First-principles data

r2SCAN run on Sr5La5CuNi4O20 in P1, interstitial C atom finished: single-atom carbon binding energy in the host = -0.51 eV, ΔV_rel(C_i) = 37.0 Å^3, change in total magnetic moment of the cell on adding one C atom = 4 Bohr magnetons